crystal; space group; theory; result
rhombohedral Ni2Fe3Sb(PO4)6; #146; r2SCAN+U; "bulk modulus divided by modulus of rigidity 2.37; longitudinal speed of sound 7.77 km s⁻¹; transverse sound velocity 4.03 km s⁻¹; mean sound speed 4.52 km s⁻¹; θ_Debye 586 K; minimum lattice thermal conductivity κ_min 1.7 W m-1 K-1"
monoclinic La4Ag3In2; #12; r2SCAN; "volume dependence of the magnetic moment, ∂ln m/∂ln V 0.78; bulk modulus 46.7 GPa"
orthorhombic LuIrSi; #62; r2SCAN; "principal component of the electric field gradient at the lutetium site -8.25 ×10²¹ V/m²; (V_xx − V_yy)/V_zz at the Lu site 0.27; Lu NQCC (absolute value) 696 MHz; frequency of the uppermost Lu NQR line 148 MHz; principal component of the electric field gradient at the silicon site 1.87 ×10²¹ V/m²; (V_xx − V_yy)/V_zz at the Si site 0.22"
ZnCr4Se8; F-43m; r2SCAN+SOC; magnetization due to electron spin 0.43 T